With MVS, we obtain for HoFe₃Au₂ (P6/mmm, No. 191) (lattice parameters set to HoFe₃Cu₂ values) a net spin moment of 1.86 μ_B/atom.

Calculations on scandium arsenate (I4₁md, No. 109) with r²SCAN yield a net spin moment of 0.00 μ_B/atom.

Calculations on Cr₂CoNi₆ (Fmmm, No. 69) with r²SCAN yield a net spin moment of 0.48 μ_B/atom.

Calculations on Ga₂AlAsTe₃ (Cm, No. 8) with r²SCAN yield a net spin moment of 0.00 μ_B/atom.

Calculations on LaYSc₂Co (P4/mmm, No. 123) with r²SCAN yield a net spin moment of 0.00 μ_B/atom.

With r2SCAN+U+rVV10, we obtain for FeThBr₆ (C2/c, No. 15) a net spin moment of 0.00 μ_B/atom.

With r²SCAN, we obtain for KNa₂NiO₂ (I4/mmm, No. 139) (remark: the magnetic order is undecided) a net spin moment of 0.00 μ_B/atom.

Calculations on BaMoF₆ (P1̄, No. 2) with r2SCAN+U yield a net spin moment of 0.25 μ_B/atom.